Calculated properties

Q: What does HSE06, as a correction to r2SCAN+U+rVV10 give for a (100)-oriented Tl₂Mn₃F₈ surface (C2/m, #12)?
A: The E_vac − E_VBM (HSE06) is 5.39 eV and the HSE06 electron affinity of the most stable surface is 1.15 eV.